Simulation summary

tetragonal Sc$_2$Ti$_2$SbAs(001) surface [I4mm], terminated by Sc over As by r²SCAN => workfunction 2.54 eV
tetragonal TbV$_4$Fe$_8$(110) surface [I4/mmm], terminated by 2 Fe over 2 V by r²SCAN => workfunction 4.12 eV
EuB6 [Pm-3m], (100) surface, ending in B over 4 B by r²SCAN => workfunction 3.60 eV; vs observed: EuB6 (Pm-3m): work function = 4.9 eV (probably apparent work function, thermionic emission)
CaCu5-type LaCo$_5$(10$\bar{1}$1) surface, terminated by Co over Co and LaCo$_2$ by r²SCAN => workfunction 3.89 eV
tetragonal Ca$_5$Ag$_3$(110) surface [I4/mcm], terminated by Ag over 2 Ca by r²SCAN => workfunction 3.03 eV
tetragonal HfVSi(001) surface [P4/nmm], terminated by Hf over Si by r²SCAN => workfunction 2.94 eV
cubic YbGa(110) surface [Pm$\bar{3}$m], film thickness 12.4 Å by GGA-PBEsol => workfunction 3.40 eV
orthorhombic MnNiRh$_2$Ga$_2$(100) surface [Immm] by r²SCAN => workfunction 4.70 eV
La2Ni2Al [C2/c], (001) surface, ending in La over 2 Ni by r²SCAN => workfunction 2.19 eV
Sr3GaAlSn2 [Imm2], (011) surface, ending in Sr over Sn and Al by r²SCAN => workfunction 2.63 eV
tetragonal AgSn$_4$Sb$_5$(001) surface [I4/mmm], film thickness 15.0 Å by r²SCAN (remark: doubtful) => workfunction 4.37 eV
Ti2MnIn [P4/mmm], (110) surface, 8.5 Å film by GGA-PBEsol => workfunction 4.49 eV